Calculated properties

Gd₅Ge₃C in P6₃/mcm / r²SCAN / density: 8.06 g cm⁻³
Y4Ge3 in I-43d, at 1.5 GPa / PET-OMat-S (machine-learned potential) / volume per atom: 24.3 Å³/atom
ScHfRuCo in P4mm / SevenNet-l3i5 (machine-learned potential) / formation enthalpy: -0.59 eV atom⁻¹
ScZr₂N in P6₃/mmc / r²SCAN / formation enthalpy: -0.96 eV atom⁻¹
CsPuSn₂Br₈ in P1̄ / HSE06 / calculated minimum direct band gap: 3.02 eV
Li5Pt2H9 in I4/mcm / HSE06 with spin–orbit coupling / undoped Seebeck coefficient α at 600 K (scattering rate ∝ DOS): -651 μV K⁻¹ / undoped Seebeck coefficient α at 900 K (scattering rate ∝ DOS): -458 μV K⁻¹
HfZr₂C₃ in P3m1 / GGA-PBEsol / calculated energy gap: 0.37 eV
gadolinium ditelluride in P4/nmm / r²SCAN+rVV10 / calculated band gap with SOC: 0.00 eV